First-principles data

When CoNi3Si8 (space group C2/m) is calculated with GFN1-xTB (tight binding), the volume of the conventional unit cell is 348.9 Å³, the number of atoms in the cell is 24 and the volume per atom is 14.54 Å³.

We ran MACE-MPA-0 (machine-learned potential) on γ′-Co3Nb and found that its volume of the unit cell is 48.65 Å³ and its number of atoms in the cell is 4.

We ran DFT-r2SCAN on Al4Cr (space group Im-3m) and found that its unit cell volume (10 atoms) is 181.6 Å³.

When C15 LaMg2 (space group Fd-3m) is calculated with DFT-PBE, the cell volume is 676.5 Å³ and the number of formula units Z is 8.

We ran rigid-ion Morse (force field) on β-cristobalite silica (space group I-42d) (remark: doubtful) and found that its volume of the conventional unit cell is 204.1 Å³, its number of atoms in the cell is 12 and its volume per atom is 17.01 Å³.

We ran DFT-PBE on ordered Sr0.25Ca0.75 (space group Pm-3m) and found that its unit cell volume is 180.7 Å³ and its number of atoms in the cell is 4.

When Mo2WO8 (space group C2/m) is calculated with DFT-PBEsol, the cell volume is 348.2 Å³ and the number of atoms in the cell is 22.

We ran DFT-r2SCAN on cementite-type Cr3C and found that its conventional cell volume (Z = 4) is 155.8 Å³.

When LaCuP (space group P63/mmc) is calculated with PET-OMAD-S (machine-learned potential), the conventional cell volume (6 atoms) is 115.3 Å³ and the volume per atom is 19.22 Å³.

We ran DFT-PBEsol on SnInAg2 (space group P21/m) and found that its volume of the conventional unit cell is 167.3 Å³ and its number of formula units Z is 2.

When WOS (space group P4/nmm) is calculated with DFT-PBEsol, the cell volume (6 atoms) is 83.32 Å³.

We ran MACE-MPA-0+D3(BJ) (machine-learned potential) on Cu2SiSe3 (space group Cc) and found that its cell volume (24 atoms) is 486.3 Å³ and its volume per atom is 20.26 Å³.